Simulation summary

| crystal | symmetry | system | method | remark | result | observed |
|---|---|---|---|---|---|---|
| ScCr2S4 | Imma | - | r²SCAN | - | energy above the hull (EAH) 67 meV per atom; energy of cohesion 4.62 eV per atom; electronic density of states at the Fermi level N(EF) 0.36 per eV per atom; unrenormalized Sommerfeld coefficient γ0 5.88 mJ/(mol K²); mass density 3.55 g/cm^3 | - |
| orthorhombic V2PdPt5 intermetallic | Pbam | - | r²SCAN | - | energy above the hull (EAH) 7 meV per atom; energy of cohesion 5.72 eV per atom; electronic density of states at the Fermi level N(EF) 0.91 per eV per atom; unrenormalized Sommerfeld coefficient γ0 17.28 mJ/(mol K²); mass density 16.64 g/cm^3; formation enthalpy with spin-orbit coupling -0.477 eV per atom | - |
| tetragonal Ag2CdGeO4 | I-4 | - | r²SCAN | - | energy above the hull (EAH) 72 meV per atom; energy of cohesion 3.77 eV per atom; electronic density of states at the Fermi level N(EF) 0.018 per eV per atom; unrenormalized Sommerfeld coefficient γ0 0.32 mJ/(mol K²); mass density 6.93 g/cm^3 | - |
| A15 Mo3Pt | Pm-3n | - | r²SCAN | - | mean linear thermal expansivity at 300 K 7.151 ppm/°C; average Grüneisen parameter at 300 K 2.355; heat capacity Cp at 300 K 98.76 J/(mol K); standard entropy at 298.15 K 139.92 J/(mol K) | - |
| ScCo4Sb2 | P42/mnm | (100) surface, 10.9 Å film | PBEsol+DMFT | - | Sommerfeld coefficient γ 95.13 mJ/(mol K²) | - |
| Sc3InN2 | P63/mmc | - | r²SCAN | - | energy above the hull (EAH) 6 meV per atom; energy of cohesion 5.65 eV per atom; electronic density of states at the Fermi level N(EF) 0.34 per eV per atom; unrenormalized Sommerfeld coefficient γ0 4.86 mJ/(mol K²); mass density 5.08 g/cm^3 | - |
| monoclinic vanadium rhenium antimonide VReSb4 | Cm | - | PBEsol+DMFT | - | Sommerfeld coefficient γ 10.860 mJ/(mol K²) | - |
| rhombohedral molybdenum diboride | R-3m | spin-orbit: if heavy | r2SCAN with the coupling to phonons | - | r2SCAN electronic specific heat coefficient γ, including any spin-orbit correction 3.38 mJ/(mol K²) | MoB2 (phase not stated): Sommerfeld coefficient = 3.39 mJ/(mol K²) |
| melt-quenched amorphous SiB1.326 (mass density 2.421 g cm⁻³) | - | - | r2SCAN+rVV10 | a learned potential made the glass | vibrational entropy at 300 K 1.60 k_B per atom; E_ZPE 90.2 meV per atom | - |
| Y2RhAu3Ga4 | P-4m2 | - | r²SCAN | - | energy above the hull (EAH) 48 meV per atom; energy of cohesion 4.25 eV per atom; electronic density of states at the Fermi level N(EF) 0.43 per eV per atom; unrenormalized Sommerfeld coefficient γ0 10.0 mJ/(mol K²); mass density 10.12 g/cm^3; formation enthalpy with spin-orbit coupling -0.742 eV per atom | - |
| orthorhombic BiSbTe | Pnma | - | r2SCAN+rVV10 | - | energy above the hull (EAH) 64 meV per atom; energy of cohesion 2.70 eV per atom; electronic density of states at the Fermi level N(EF) 0.019 per eV per atom; unrenormalized Sommerfeld coefficient γ0 0.12 mJ/(mol K²); mass density 7.67 g/cm^3; formation enthalpy with spin-orbit coupling -0.055 eV per atom | - |
| orthorhombic CoPtCu intermetallic | Imm2 | - | PBEsol+DMFT | - | Sommerfeld coefficient γ 79.35 mJ/(mol K²) | - |
| orthorhombic Y5CoIn2 intermetallic | Pbam | - | r²SCAN | - | energy above the hull (EAH) 53 meV per atom; energy of cohesion 4.14 eV per atom; electronic density of states at the Fermi level N(EF) 0.52 per eV per atom; unrenormalized Sommerfeld coefficient γ0 9.84 mJ/(mol K²); mass density 5.71 g/cm^3 | - |
| tetragonal ordered Hf1.5Ti0.5Zn | P4mm | - | r²SCAN | - | energy above the hull (EAH) 10 meV per atom; energy of cohesion 4.64 eV per atom; electronic density of states at the Fermi level N(EF) 0.76 per eV per atom; unrenormalized Sommerfeld coefficient γ0 5.40 mJ/(mol K²); mass density 10.59 g/cm^3; formation enthalpy with spin-orbit coupling -0.189 eV per atom | - |
| cubic LaYRhCu intermetallic | F-43m | (110) surface plane, 9.9 Å thick film | PBEsol+DMFT | - | Sommerfeld coefficient γ 8.480 mJ/(mol K²) | - |
| orthorhombic ScZrRuCu intermetallic | Imm2 | - | PBEsol+DMFT | - | Sommerfeld coefficient γ 6.232 mJ/(mol K²) | - |
| orthorhombic V3WRu2 intermetallic | Cmmm | - | r²SCAN | - | energy above the hull (EAH) 22 meV per atom; energy of cohesion 6.04 eV per atom; electronic density of states at the Fermi level N(EF) 0.84 per eV per atom; unrenormalized Sommerfeld coefficient γ0 11.82 mJ/(mol K²); mass density 10.89 g/cm^3; formation enthalpy with spin-orbit coupling -0.273 eV per atom | - |
| Ca6PtZn5 | Cmmm | - | r²SCAN | - | energy above the hull (EAH) 74 meV per atom; energy of cohesion 2.47 eV per atom; electronic density of states at the Fermi level N(EF) 0.63 per eV per atom; unrenormalized Sommerfeld coefficient γ0 17.8 mJ/(mol K²); mass density 4.47 g/cm^3; formation enthalpy with spin-orbit coupling -0.336 eV per atom | - |
| Cu6Au8Ga | R-3 | - | r²SCAN | - | energy above the hull (EAH) 90 meV per atom; energy of cohesion 3.56 eV per atom; electronic density of states at the Fermi level N(EF) 0.29 per eV per atom; unrenormalized Sommerfeld coefficient γ0 10.1 mJ/(mol K²); mass density 13.86 g/cm^3; formation enthalpy with spin-orbit coupling 0.009 eV per atom | - |
| monoclinic Sr3LaAlNb4SiO14 | P2_1 | - | r2SCAN, harmonic | - | r2SCAN ratio of the top to the bottom of the first phonon gap (1 if gapless) 1.02; E_ZPE (r2SCAN) 70.7 meV per atom; r2SCAN phonon entropy Sph(298 K) 444 J/(mol K) | - |
| orthorhombic cobalt lithium cadmium silicide Co6Li2CdSi3 | Cmmm | same cell size and shape as Co6Zn2CdSi3 | PBEsol+DMFT | - | Sommerfeld coefficient γ 23.40 mJ/(mol K²) | - |
| tetragonal GeMoO4 | I4_1md | - | r2SCAN+U | - | constant-volume heat capacity at 50 K 8.4 J/(mol K); constant-volume heat capacity at 100 K 33.6 J/(mol K); constant-volume heat capacity at 200 K 80.4 J/(mol K); constant-volume heat capacity at 298 K 107.4 J/(mol K); constant-volume heat capacity at 600 K 136.2 J/(mol K); constant-volume heat capacity at 1000 K 144.6 J/(mol K) | - |
| monoclinic Y6MgIn3 intermetallic | P2_1/m | - | r²SCAN | - | energy above the hull (EAH) 71 meV per atom; energy of cohesion 3.76 eV per atom; electronic density of states at the Fermi level N(EF) 0.73 per eV per atom; unrenormalized Sommerfeld coefficient γ0 17.1 mJ/(mol K²); mass density 5.36 g/cm^3 | - |
| orthorhombic calcium molybdenum nitride Ca3MoN3 | Cmcm | - | r²SCAN | - | energy above the hull (EAH) 0.0 meV per atom; energy of cohesion 4.81 eV per atom; electronic density of states at the Fermi level N(EF) 0.05 per eV per atom; unrenormalized Sommerfeld coefficient γ0 0.77 mJ/(mol K²); mass density 3.76 g/cm^3 | - |
| tetragonal ZrTl intermetallic | P4/mmm | - | r²SCAN | - | energy above the hull (EAH) 0.0 meV per atom; energy of cohesion 4.05 eV per atom; electronic density of states at the Fermi level N(EF) 0.58 per eV per atom; unrenormalized Sommerfeld coefficient γ0 2.72 mJ/(mol K²); mass density 10.9 g/cm^3; formation enthalpy with spin-orbit coupling -0.215 eV per atom | - |
| tetragonal BaSr6Mg2 intermetallic | P4/mmm | - | r²SCAN | - | energy above the hull (EAH) 87 meV per atom; energy of cohesion 1.76 eV per atom; electronic density of states at the Fermi level N(EF) 0.93 per eV per atom; unrenormalized Sommerfeld coefficient γ0 19.80 mJ/(mol K²); mass density 2.55 g/cm^3 | - |
| Y2RhAu | P4/mmm | - | r²SCAN | - | energy above the hull (EAH) 55 meV per atom; energy of cohesion 5.14 eV per atom; electronic density of states at the Fermi level N(EF) 0.56 per eV per atom; unrenormalized Sommerfeld coefficient γ0 5.28 mJ/(mol K²); mass density 9.22 g/cm^3; formation enthalpy with spin-orbit coupling -0.874 eV per atom | - |
| rhombohedral tungsten hafnium vanadium nitride W2HfVN4 | R3m | - | PBEsol+DMFT | - | Sommerfeld coefficient γ 15.376 mJ/(mol K²) | - |
| tetragonal K2PbP4O12 | I-4 | - | r²SCAN | - | constant-volume heat capacity at 50 K 86 J/(mol K); constant-volume heat capacity at 100 K 162 J/(mol K); constant-volume heat capacity at 200 K 258 J/(mol K); constant-volume heat capacity at 298 K 317 J/(mol K); constant-volume heat capacity at 600 K 410 J/(mol K); constant-volume heat capacity at 1000 K 446 J/(mol K) | - |
| melt-quenched amorphous zinc tin gallium oxide (Sn/(Zn+Sn+Ga) = 0.35, Ga/(Zn+Sn+Ga) = 0.17) | - | - | r2SCAN+rVV10 | a learned potential made the glass | vibrational entropy at 300 K 2.56 k_B per atom; E_ZPE 64.6 meV per atom | - |
| rhombohedral Y2V2Fe15 intermetallic | R-3m | - | r²SCAN | - | energy above the hull (EAH) 55 meV per atom; energy of cohesion 4.62 eV per atom; electronic density of states at the Fermi level N(EF) 0.55 per eV per atom; unrenormalized Sommerfeld coefficient γ0 24.7 mJ/(mol K²); mass density 7.00 g/cm^3 | - |
| monoclinic VAl intermetallic | P2_1/m | - | PBEsol+DMFT | - | Sommerfeld coefficient γ 5.084 mJ/(mol K²) | - |